DFT results

Q: What does r²SCAN+rVV10 give for melt-quenched amorphous AlMgPSiOx (Al:Mg:P:Si = 61:17:14:8) (remark: a learned potential made the glass)?
A: The S_vib at room temperature is 1.66 k_B per atom and the zero-point energy is 93.6 meV per atom.

Task: estimate the r²SCAN+rVV10 result for melt-quenched amorphous Si0.456C0.544:H (21 at.% H, 2.476 g/cc) (remark: a learned potential made the glass).
Answer: S_vib at room temperature 1.038 k_B per atom and zero-point energy 142 meV per atom

Task: estimate the DFT-r2SCAN result for amorphous Fe45Co28B15Ta12 (remark: a learned potential made the glass).
Answer: S_vib at room temperature 3.31 k_B per atom and zero-point energy 44.1 meV per atom

Task: estimate the r²SCAN+rVV10 result for melt-quenched amorphous Ge–Se–S (9 at.% Ge, 81 at.% Se and 10 at.% S) (remark: a learned potential made the glass).
Answer: S_vib at room temperature 5.09 k_B per atom and zero-point energy 27.2 meV per atom

Q: What does r²SCAN+rVV10 give for melt-quenched amorphous SiAlGeOx (Si:Al:Ge = 73:17:10) (remark: a learned potential made the glass; the cells have voids)?
A: The S_vib at room temperature is 1.77 k_B per atom and the zero-point energy is 100 meV per atom.

Task: estimate the r²SCAN+rVV10 result for melt-quenched amorphous hafnium tellurium oxide (Hf/(Hf+Te) = 0.32) (remark: a learned potential made the glass).
Answer: S_vib at room temperature 2.77 k_B per atom and zero-point energy 63.6 meV per atom

Task: estimate the r²SCAN+rVV10 result for melt-quenched amorphous Ge–Sb–Te–Se (45 at.% Ge, 11 at.% Sb, 15 at.% Te and 29 at.% Se) (remark: a learned potential made the glass).
Answer: S_vib at room temperature 5.03 k_B per atom and zero-point energy 24.5 meV per atom

Q: What does DFT-r2SCAN give for a-Zr–Ti–Si (50 at.% Zr, 19 at.% Ti and 31 at.% Si) (remark: a learned potential made the glass)?
A: The S_vib at room temperature is 3.63 k_B per atom and the zero-point energy is 37.3 meV per atom.

Q: What does r²SCAN+rVV10 give for melt-quenched amorphous BiO (atomic ratio Bi:O = 40:60) (remark: a learned potential made the glass)?
A: The S_vib at room temperature is 3.61 k_B per atom and the zero-point energy is 48.2 meV per atom.

Task: estimate the r²SCAN+rVV10 result for melt-quenched amorphous titanium hafnium oxide (Ti0.88Hf0.12O2) (remark: a learned potential made the glass).
Answer: S_vib at room temperature 2.08 k_B per atom and zero-point energy 74.1 meV per atom

Q: What does DFT-r2SCAN give for melt-quenched amorphous W–Al–N (74 at.% W, 5 at.% Al and 21 at.% N) (remark: a learned potential made the glass)?
A: The S_vib at room temperature is 3.72 k_B per atom and the zero-point energy is 43.2 meV per atom.

Q: What does DFT-r2SCAN give for a-Fe–P (88 at.% Fe and 12 at.% P) (remark: a learned potential made the glass; some cells are partly ordered)?
A: The S_vib at room temperature is 3.46 k_B per atom and the zero-point energy is 38.4 meV per atom.